According to r²SCAN, orthorhombic magnesium titanium oxide (Mg₃TiO₅) (space group Pbam) has an atomic volume of 9.8 Å^3/atom.